{"compound": "RaSiO₃", "space_group": "P2₁2₁2₁, no. 19", "method": "r2SCAN meta-GGA", "mean Ra Bader volume [Å^3]": 29.5, "mean Si Bader volume [Å^3]": 2.8, "mean O Bader volume [Å^3]": 17.6}
{"compound": "Mg₂RhPd", "space_group": "Fm-3m, no. 225", "system": "neutral Mg monovacancy, Mg-rich", "method": "r2SCAN meta-GGA", "formation energy E_f [eV]": 3.35}
{"compound": "YSF", "space_group": "Pnma, no. 62", "method": "r2SCAN meta-GGA", "heat of formation [eV atom⁻¹]": -3.32}
{"compound": "a-Al₄₂.₈₆N₁₄.₂₉O₄₂.₈₆ (at.%)", "system": "Si substituting for Al, mean over sites", "method": "HSE06 hybrid DFT", "remark": "this method missed its lab check in oxides; a learned potential made the glass; only 1 of 6 sites gave a value", "0 → -1 charge transition level above the valence band top, atoms fixed in the relaxed structure of charge state 0 [eV]": 4.97, "energy separation from the vertical 0 → -1 level up to the conduction band edge [eV]": -0.08}